First-principles data

At the HSE06 level, triclinic (B$_2$P$_3$H$_{12}$)(BF$_4$) in P1, #1 shows a calculated smallest direct gap of 7.29 eV. According to r2SCAN, TiPt2Zn2 in Cmmm has a hyperbolic window width of 0.00 eV and an absorptive part ε$_2$ of the interband dielectric function averaged from 800 to 2500 nm of 30. According to HSE06, Mg3MnO4 in Pm-3m has a calculated smallest direct gap of 3.74 eV. According to EAM (force field), Ti3Pb in Pm-3m has a minimum optical phonon frequency ω$_{min}$ at the Γ point (imaginary modes negative) of 86.87 1/cm.